{"compound": "zinc-blende GaSb", "method": "PBE", "conventional cell volume [Å³]": 242.3, "number of formula units Z": 4, "volume per atom [Å³]": 30.29}
{"compound": "Mn4BC", "space_group": "I422", "method": "SevenNet-l3i5 (machine-learned potential)", "conventional cell volume [Å³]": 104.6, "number of atoms in the cell": 12, "volume per atom [Å³]": 8.716}
{"compound": "La2DyAg", "space_group": "I4/mmm", "method": "PBEsol", "conventional cell volume [Å³]": 465.9, "number of atoms in the cell": 16}
{"compound": "spinel Cr2S4Zn", "method": "PBEsol", "conventional cell volume [Å³]": 964.5, "number of formula units Z": 8}
{"compound": "tetragonal CeIr2P2", "space_group": "I4/mmm", "method": "PET-OMat-S (machine-learned potential)", "conventional cell volume (Z = 2) [Å³]": 162.7, "volume per atom [Å³]": 16.27}
{"compound": "orthorhombic BiInO3", "space_group": "Pnma", "method": "PBE", "conventional cell volume (20 atoms) [Å³]": 284.5}
{"compound": "Pb5SnS6", "space_group": "P2/m", "method": "PBEsol", "conventional cell volume (Z = 1) [Å³]": 303.1}
{"compound": "orthorhombic Ga2MgO4", "space_group": "Cmcm", "method": "SG4", "conventional cell volume (28 atoms) [Å³]": 263.9}
{"compound": "cubic CaF2", "space_group": "Fm-3m", "method": "PBE", "conventional cell volume (Z = 4) [Å³]": 167.8}
{"compound": "γ-H4NBr", "space_group": "P4/nmm", "method": "vdW-DF2", "conventional cell volume [Å³]": 142.2, "number of atoms in the cell": 12}
{"compound": "tetragonal In3LuMgZn3", "space_group": "P-4m2", "method": "PBEsol", "conventional cell volume [Å³]": 156.4, "number of atoms in the cell": 8}
{"compound": "hexagonal HgMo3Se6", "space_group": "P-6m2", "method": "r2SCAN+rVV10", "conventional cell volume [Å³]": 213.5, "number of atoms in the cell": 10, "volume per atom [Å³]": 21.35}